| compound | space group | method | result |
|---|---|---|---|
| SbTeCl | P3m1 | PET-OMAD-S+D3(BJ) (machine-learned potential) | cell volume V 85.76 Å³; number of atoms in the cell 3 |
| Mg4ZnS4Se | R3m | LDA | cell volume V (hexagonal axes) 667.6 Å³; number of formula units Z 3 |
| Bi2BrCl5 | Cm | PBE | cell volume V 668.0 Å³; number of formula units Z 2; volume per atom 41.75 Å³ |
| TaRu3 | Pm-3m | PBEsol | cell volume V 57.28 Å³; number of atoms in the cell 4 |
| ZnFeF5 | P-1 | PBE+U | cell volume V (Z = 2) 192.6 Å³; volume per atom 13.76 Å³ |
| Ba3MgGa2 | P21/c | r2SCAN | cell volume V 881.5 Å³; number of atoms in the cell 24 |
| LaYRh2In4 | C2/m | PBEsol | cell volume V (32 atoms) 695.3 Å³; volume per atom 21.73 Å³ |
| Cs2SCl4IBr | I4mm | PET-MAD-S 1.6 (machine-learned potential) | cell volume V (18 atoms) 593.4 Å³; volume per atom 32.97 Å³ |
| VReIrPt | Pmm2 | PET-MAD-S 1.6 (machine-learned potential) | cell volume V (Z = 1) 56.54 Å³ |
| FePt2Sb | I4/mmm | SevenNet-l3i5 (machine-learned potential) | cell volume V 128.7 Å³; number of atoms in the cell 8 |
| ordered Li0.5Na0.5GaS2 | I-4 | revTPSS | cell volume V (16 atoms) 349.0 Å³ |
| VMoGe4 | Cmmm | OFR2 | cell volume V (12 atoms) 176.1 Å³ |